Computed values

Task: estimate the r2SCAN+U result for cubic MoMnRa2O6 (space group Fm-3m, No. 225).
Answer: volume of the conventional unit cell 574.8 Å³, number of atoms in the cell 40 and volume per atom 14.37 Å³